Calculated properties

Calculations on trigonal AlYGeTe (space group P-3m1) with DFT (r2SCAN) yield a cell volume V of 217.5 Å³ and a number of atoms in the cell of 8. With PET-MAD-S 1.6 (machine-learned potential), we obtain for trigonal Zn2LaBaSb2 (space group P-3m1) a cell volume V (Z = 1) of 172.8 Å³. With DFT (r2SCAN), we obtain for rhombohedral In2Mg2SrBa2 (space group R-3m) a cell volume V (hexagonal axes, 21 atoms) of 738.1 Å³ and a volume per atom of 35.15 Å³. Calculations on tetragonal MgCaNH (space group I-4m2) with PET-OMat-S (machine-learned potential) yield a cell volume V of 216.3 Å³ and a number of atoms in the cell of 16. With DFT (PBEsol), we obtain for cubic SrZrO3 (space group Pm-3m) a cell volume V of 70.62 Å³ and a number of formula units Z of 1. With MACE-MPA-0 (machine-learned potential), we obtain for tetragonal Pd2ScLa (space group P4/mmm) a cell volume V of 84.72 Å³ and a number of formula units Z of 1. With DFT (PBE), we obtain for trigonal ordered Mg0.25Zn0.75Te (space group P3m1) a cell volume V (8 atoms) of 245.9 Å³. With DFT (PBE), we obtain for hexagonal-diamond germanium a cell volume V of 95.80 Å³ and a number of atoms in the cell of 4. With DFT (PBE), we obtain for orthorhombic dicobalt germanide (Co2Ge) (space group Pnma) a cell volume V of 139.4 Å³, a number of formula units Z of 4 and a volume per atom of 11.62 Å³. Calculations on Na2LaReN4 (space group C2) with DFT (PBEsol) yield a cell volume V (16 atoms) of 279.1 Å³. Calculations on K2NiSe2 (space group Immm) with r2SCAN+rVV10 yield a cell volume V (10 atoms) of 250.4 Å³. Calculations on monoclinic Sn4Ge2S3Te3 (space group P2/m) with DFT (r2SCAN) yield a cell volume V of 328.0 Å³ and a number of formula units Z of 1.